[r2SCAN meta-GGA] SrZnO2 (P4/mmm): magnetic moment per formula unit = 0.00 μB
[r2SCAN meta-GGA] InW2N5 (indium tungsten nitride) (P-3, #147): magnetic moment per formula unit = 0.00 μB
[r2SCAN meta-GGA] ThCuSn (P63/mmc) (remark: the magnetic order is undecided): magnetic moment per formula unit = 0.4 μB
[HSE06 hybrid DFT] PbB2O3F2 (P31m, #157): magnetic moment per formula unit = 0.00 μB
[r²SCAN+rVV10] NaSbI4 (C2/m, #12): magnetic moment per formula unit = 0.00 μB
[r2SCAN meta-GGA] Li6Si2O7 (P-421m): magnetic moment per formula unit = 0.00 μB
[MVS] Fe-Co compound Fe2Co3 (R-3m, #166): magnetic moment per formula unit = 11.49 μB
[PBE+U] RbGd3F10 (rubidium gadolinium fluoride) (Fm-3m, #225) (remark: another spin order may be lower): magnetic moment per formula unit = 21.0 μB